First-principles data

Task: estimate the r2SCAN with HSE06 band edges result for Si_As in zircon-type holmium arsenate (growth conditions most conducive to defect formation) (remark: further charges may be stable).
Answer: formation energy in the 0 charge state with the Fermi level at the valence band maximum 1.27 eV and formation energy in the -1 charge state with the Fermi level at the valence band maximum 3.11 eV

Q: What does r2SCAN with HSE06 band edges give for I_O in NdBi2O4I [P4/mmm, no. 123] (growth conditions most conducive to defect formation)?
A: The formation energy in the +1 charge state with the Fermi level at the valence band maximum is 2.93 eV and the formation energy in the 0 charge state with the Fermi level at the valence band maximum is 4.97 eV.

Task: estimate the r2SCAN with HSE06 band edges result for Ce_Si in beta-silicon nitride (growth conditions most conducive to defect formation) (remark: further charges may be stable).
Answer: formation energy in the +1 charge state with the Fermi level at the valence band maximum 3.77 eV, formation energy in the 0 charge state with the Fermi level at the valence band maximum 4.40 eV, formation energy in the -1 charge state with the Fermi level at the valence band maximum 7.75 eV, formation energy in the -2 charge state with the Fermi level at the valence band maximum 13.46 eV, formation energy in the -3 charge state with the Fermi level at the valence band maximum 19.48 eV and formation energy in the -4 charge state with the Fermi level at the valence band maximum 25.50 eV

Task: estimate the r2SCAN with HSE06 band edges result for O_N in GaAl2N3 [Cc, no. 9] (Wyckoff position 4a at (0.37, 0.41, 0.12), chemical potentials most favourable to the defect) (remark: further charges may be stable).
Answer: formation energy in the +1 charge state with the Fermi level at the valence band maximum -2.02 eV and formation energy in the -1 charge state with the Fermi level at the valence band maximum 6.74 eV

Q: What does r2SCAN+rVV10 with HSE06 band edges give for F_Se in ordered GeSe0.75S0.25 [P-1, no. 2] (2i site at (0.3, 0.81, 0.85), under the growth conditions most favorable for the defect)?
A: The formation energy in the +1 charge state with the Fermi level at the valence band maximum is 0.52 eV, the formation energy in the 0 charge state with the Fermi level at the valence band maximum is 1.77 eV and the formation energy in the -1 charge state with the Fermi level at the valence band maximum is 2.55 eV.

Q: What does r2SCAN+rVV10 with HSE06 band edges give for Ca_Ag in CaAcAgTe3 [P2_1/m, no. 11] (growth conditions most conducive to defect formation)?
A: The formation energy in the +1 charge state with the Fermi level at the valence band maximum is 0.91 eV, the formation energy in the 0 charge state with the Fermi level at the valence band maximum is 2.35 eV and the formation energy in the -1 charge state with the Fermi level at the valence band maximum is 4.08 eV.

Q: What does r2SCAN with HSE06 band edges give for v_Ge in CoGeTe [Pbca, no. 61] (growth conditions most conducive to defect formation) (remark: further charges may be stable)?
A: The formation energy in the -1 charge state with the Fermi level at the valence band maximum is 2.38 eV and the formation energy in the -2 charge state with the Fermi level at the valence band maximum is 3.18 eV.

Q: What does r2SCAN with HSE06 band edges give for Li_Be in Cu2BeSiSe4 [I-42m, no. 121] (growth conditions most conducive to defect formation)?
A: The formation energy in the 0 charge state with the Fermi level at the valence band maximum is 0.38 eV and the formation energy in the -1 charge state with the Fermi level at the valence band maximum is 0.46 eV.